BiSbIn<sub>6</sub>S<sub>12</sub> [No. 6] by PET-OMAD-S (machine-learned potential) -> speed of sound (shear waves, polycrystal) 1.887 km s⁻¹, θ<sub>D</sub> from elastic constants 219.9 K